Computed values

[r²SCAN+rVV10] monoclinic KNaSb2S4 (P2/c): cell volume = 418.1 Å³, number of formula units Z = 2, volume per atom = 26.13 Å³